[r2SCAN] Ge2PtRb (space group Cmcm, orthorhombic): density of states at the Fermi level = 0.37 per eV per atom
[r2SCAN] La2Au3Zn2 (space group Cmcm): density of states at the Fermi level = 0.60 per eV per atom